Simulation summary

compound	space group	system	functional	grain-interior phonon thermal conductivity parallel to a at 100 nm grain size [W/m-K]	lattice thermal conductivity along the b axis within a single 100 nm grain [W/m-K]	intragrain lattice thermal conductivity along c for a grain size of 100 nm [W/m-K]
TmBi₂O₄Cl	P4/mmm	for T = 600 K	r2SCAN	3.7	3.7	0.58
MgZnS2	P3m1	at 600 K	r2SCAN	5.2	5.2	3.6
alpha-triphosphorus pentanitride	C2/c	for T = 300 K	r2SCAN	9.9	6.4	8.6
CaZnPF	P4/nmm	for T = 300 K	r2SCAN	4.6	4.6	1.7